Simulation summary

[DFT-PBEsol] AlPS4 in I-4: volume of the conventional unit cell = 263.2 Å³, number of formula units Z = 2
[DFT-PBEsol] LiGaCl4 in I-4: volume of the conventional unit cell (Z = 2) = 319.5 Å³
[DFT-PBEsol] PtCu2Al in P-3m1: volume of the conventional unit cell (4 atoms) = 53.04 Å³
[WC] YLuPdZnO6 in R3: volume of the conventional unit cell (hexagonal axes, Z = 3) = 348.7 Å³, volume per atom = 11.62 Å³
[rSCAN] full-Heusler LiRhGa2: volume of the conventional unit cell = 216.3 Å³, number of formula units Z = 4, volume per atom = 13.52 Å³
[DFT-PBEsol] SrPt2SnAs in P21/m: volume of the conventional unit cell = 209.9 Å³, number of atoms in the cell = 10
[r2SCAN+rVV10] AuAl5S8 in F-43m: volume of the conventional unit cell (56 atoms) = 1021 Å³
[DFT-PBEsol] MgHfTiO5 in Amm2: volume of the conventional unit cell (32 atoms) = 392.5 Å³, volume per atom = 12.26 Å³
[SevenNet-0 (machine-learned potential)] LaTa3O9 in C2/m: volume of the conventional unit cell = 749.6 Å³, number of formula units Z = 4, volume per atom = 14.42 Å³
[GFN1-xTB (tight binding)] Sn3Ge4Si3 in Cm: volume of the conventional unit cell = 517.0 Å³, number of formula units Z = 2
[DFT-r2SCAN] K2UTaO6 in Fm-3m: volume of the conventional unit cell = 571.6 Å³, number of atoms in the cell = 40
[DFT-HSE06] Sr3CdTa8O24 in P2: volume of the conventional unit cell (36 atoms) = 477.7 Å³
[DFT-r2SCAN] Ir3Si in Pm-3m: volume of the conventional unit cell (4 atoms) = 55.23 Å³
[MS0] LiNiAl2 in Fm-3m: volume of the conventional unit cell = 198.7 Å³, number of atoms in the cell = 16
[DFT (LDA)] MgSi in Cmcm: volume of the conventional unit cell (8 atoms) = 143.9 Å³, volume per atom = 17.99 Å³
[TM] B1 NaBr: volume of the conventional unit cell = 201.5 Å³, number of formula units Z = 4
[r2SCAN-L] tetragonal Na3SbS4: volume of the conventional unit cell = 365.9 Å³, number of formula units Z = 2
[r2SCAN+rVV10] KCu4Se4 in Cmmm: volume of the conventional unit cell (18 atoms) = 409.1 Å³, volume per atom = 22.73 Å³
[DFT-PBEsol] NaTe in P63/mmc: volume of the conventional unit cell = 126.3 Å³, number of atoms in the cell = 4
[rVV10] HfSe2Br2 in P-1: volume of the conventional unit cell = 279.8 Å³, number of formula units Z = 2
[rVV10] La4TeSe3At4 in Cm: volume of the conventional unit cell = 969.7 Å³, number of atoms in the cell = 24
[DFT-PBEsol] AuIn in Pnma: volume of the conventional unit cell = 165.8 Å³, number of atoms in the cell = 8
[r2SCAN+rVV10] CaBi(PO4)Cl2 in C2: volume of the conventional unit cell (Z = 4) = 632.2 Å³
[DFT-PBEsol] B2Te5 in I4/m: volume of the conventional unit cell (Z = 2) = 355.9 Å³